At the r²SCAN+U+rVV10 level, RbVWBr6 [#149] shows a theoretical density of 4.39 g/cm3 and an energy relative to competing phases of 26 meV/atom.

According to DFT (PBEsol), Li3As [#194] (+1% uniaxial strain along [0001]) has a lattice constant a of 4.356 Å, a c-axis lattice parameter of 7.855 Å, a theoretical density of 2.463 g/cm3, a ⟨d_NN⟩ of 2.555 Å, a shortest center-to-vertex distance in the Li coordination polyhedron of 2.515 Å and a d_max from Li to its first coordination shell of 2.846 Å. Experiment gives unstrained Li3As (Na3As type, P63/mmc) a = 4.396 Å. Experiment gives unstrained Li3As (hexagonal, P63/mmc) a density of 2.42 g/cm³ (calculated from crystal structure).